DFT results

r²SCAN+U gives Cd₂MnSbO₆ (C2/m, no. 12) a ΔHf of -1.65 eV atom⁻¹.

DFT (r2SCAN) predicts that SrSiV₂O₈ (P-3, no. 147) has a ΔHf of -2.82 eV atom⁻¹.

SevenNet-0 (machine-learned potential) gives Ta₃Pd (Pm-3n, no. 223) a ΔHf of -0.16 eV atom⁻¹.

DFT (r2SCAN) predicts that spinel Cu₂GeO₄ (I4₁/amd, no. 141) has a ΔHf of -1.18 eV atom⁻¹.